Calculations on the (11-1) surface of RuSbAs in P21/c with r2SCAN+rVV10 yield a surface energy of 1.63 J/m2. With GAM, we obtain for Cs₂SnBr₄I₂(100) in I4/mmm (15.9 Å thin film) (remark: doubtful: it includes the strain energy of another functional's geometry) a surface energy of 0.10 J/m2. Calculations on Ti₂Cu(103) in I4/mmm with r²SCAN yield a surface energy of 2.09 J/m2. With r²SCAN, we obtain for NbCoRu(001) in I4mm a surface energy of 2.33 J/m2. Calculations on the (30-1) surface of Cd2Si2AsP3 in C2 with r2SCAN+rVV10 yield a surface energy of 0.92 J/m2. Calculations on the (01-18) surface of Th4Ir7Cu in R-3m with r²SCAN yield a surface energy of 1.87 J/m2. Calculations on ZnSnN₂(010) in Pmc2₁ with r²SCAN yield a surface energy of 0.99 J/m2. Calculations on Nd₅Co₂O₁₂(11-1) in C2/m with r²SCAN yield a surface energy of 0.96 J/m2. Calculations on the (110) surface of Au8Sb in I4/mmm (12.6 Å film) with HSE06 (remark: doubtful: it includes the strain energy of another functional's geometry) yield a surface energy of 1.02 J/m2. Calculations on Ba₃SrCa₂(110) in P4/mmm (9.9 Å thin film) with r²SCAN yield a surface energy of 0.37 J/m2. Calculations on GaMoO₄(100) in C2/m with r2SCAN+U+rVV10 yield a surface energy of 1.51 J/m2. Calculations on KNaAg₂(NO₃)₂F₂(100) in Imm2 with r²SCAN yield a surface energy of 0.20 J/m2. With r²SCAN, we obtain for the (112) surface of PdIr2O6 in P42/mnm a surface energy of 1.66 J/m2. With MS0, we obtain for the (010) surface of InGa2Al2P5 in Cm (7.8 Å film) (remark: doubtful: it includes the strain energy of another functional's geometry) a surface energy of 0.89 J/m2. Calculations on AgCu₂PSe₄(110) in I-4 with r2SCAN+rVV10 yield a surface energy of 0.51 J/m2. Calculations on MnAu₂Zn(110) in Fm-3m (6.6 Å thin film) with MACE-MPA-0 (machine-learned potential) yield a surface energy of 0.80 J/m2.